DFT results

Crystal  Symmetry  Functional  Remark  Net moment [μB/formula unit]
V3S2Te4  P3m1  LDA  another spin order may be lower  1.58
RbMnVO4  P6_3  PBE  -  0.00
1:2 ordered perovskite barium calcium tantalate  -  r2SCAN  -  0.00
HfVW2O10  Cm  SCAN+rVV10  another spin order may be lower  0.72
FeF4  R-3  PBE  -  0.00
Sr2SnGe3(PO4)6  Cm  r²SCANh  -  0.00
half-Heusler LiMgP  F-43m  r2SCAN  -  0.00
BiCo2GaO5  P2_1/c  HSE06+D3  -  0.00
Co3Sn4  R-3m  r2SCAN  other calculations of this phase find no net moment  1.64
KCu2NbS4  Ama2  r²SCAN+rVV10  -  0.00
Ta4V2MnFe  P4/mmm  PBEsol  -  0.18
CuMg4O5  I4/m  r²SCAN+U+rVV10  -  0.00
VFe2Sn2Pb  Cmmm  GAM  another spin order may be lower  5.82
RbTlCl2  R-3m  r²SCAN+rVV10  -  0.00
Ba24SnGe7O40  I-4m2  r²SCANh  -  0.00
C15 ZrMo2  -  r2SCAN  -  0.00
Ba2Sr2GeTe2  Fdd2  r²SCANh  -  0.00
SrPdO3  Pm-3m  r2SCAN  -  0.48
La2Co2RhNi  C2/m  PBEsol  another spin order may be lower  1.12
Fe6MnCo2  R-3  LDA  another spin order may be lower  18.23
lanthanum titanium trioxide  P-3m1  LDA  -  0.00
CuFeInO4  P2/m  HSE06+D3  -  0.00
Ba2MgMnO6  Fm-3m  PBE  -  1.0
HfCoIrSi2  Cmme  LDA  -  0.21